{"formula": "TcThAsN", "sg": "P4/nmm", "xc": "r²SCAN", "hull distance [meV/atom]": 0.0, "cohesive energy per atom [eV atom⁻¹]": 6.19, "Fermi-level density of states [per eV per atom]": 0.29, "γ_bare [mJ/(mol K²)]": 2.76, "mass per unit volume [g cm⁻³]": 9.48, "DFT+SOC formation energy [eV atom⁻¹]": -1.226}